When BiScSe2Te in R3m is calculated with optB88-vdW, the unit cell volume (hexagonal axes, Z = 3) is 438.2 Å³.
When Ba2MnGe2O7 in P-42_1m is calculated with PBE+U, the unit cell volume is 414.0 Å³, the number of atoms in the cell is 24 and the volume per atom is 17.25 Å³.
When Pd4Pt in Fmmm is calculated with DFT-PBEsol, the cell volume is 292.5 Å³ and the number of atoms in the cell is 20.
When SiC in Pmc21 is calculated with DFT (r2SCAN), the conventional cell volume is 832.8 Å³ and the number of atoms in the cell is 80.
We ran PET-OMATPES (a learned potential that was trained on r2SCAN), at its own relaxed structure and not DFT's on AlB2-type CrB2 in P6/mmm and found that its unit cell volume (Z = 1) is 23.64 Å³.
We ran DFT (r2SCAN) on Lu2Sc2SiBiTe2 in Cmmm and found that its volume of the unit cell is 412.6 Å³, its number of atoms in the cell is 16 and its volume per atom is 25.79 Å³.
We ran DFT-PBEsol on Sc2Be2Se in P-6m2 and found that its volume of the unit cell (Z = 1) is 81.00 Å³.
When In2Ga2SbAs3 in Cm is calculated with DFT-PBEsol, the unit-cell volume is 428.2 Å³ and the number of formula units Z is 2.
When NaMg2InS4 in I-42m is calculated with DFT-PBEsol, the unit cell volume (Z = 2) is 389.8 Å³.
We ran PET-MAD-S 1.6 (machine-learned potential) on Pb3HgTe4 in R-3m and found that its unit-cell volume (hexagonal axes) is 803.3 Å³ and its number of formula units Z is 3.
We ran DFT-PBEsol on ordered Ta0.6Nb0.4N in Amm2 and found that its cell volume V is 212.9 Å³ and its number of atoms in the cell is 20.
When 6H-ZnS is calculated with PET-OMat-S (machine-learned potential), the conventional cell volume is 242.5 Å³ and the number of formula units Z is 6.